DFT results

Task: estimate the r2SCAN result for AlNi<sub>6</sub>W (P4/mmm).
Answer: shear modulus G 104 GPa, Young's modulus E 271 GPa, Poisson's coefficient ν 0.31, calculated density 10.3 g/cm³, incompressibility K 231 GPa and universal anisotropic index 0.64

Q: What does r2SCAN give for NiV<sub>2</sub>O<sub>6</sub> (nickel metavanadate) (C2/m)?
A: The shear modulus G is 34 GPa and the Young's modulus E is 85 GPa.

Task: estimate the r2SCAN+rVV10 result for ScK<sub>2</sub>P<sub>2</sub>S<sub>7</sub> (P-1).
Answer: shear modulus G 11.3 GPa, Young's modulus E 29.5 GPa, Poisson's coefficient ν 0.30, calculated density 2.30 g/cm³, incompressibility K 24.0 GPa and universal anisotropic index 2.2

Task: estimate the r2SCAN result for Al<sub>2</sub>AuBa<sub>2</sub> (C2/c).
Answer: shear modulus G 13.4 GPa, Young's modulus E 35.2 GPa, Poisson's coefficient ν 0.31, calculated density 5.64 g/cm³, incompressibility K 27.5 GPa and universal anisotropic index 4.2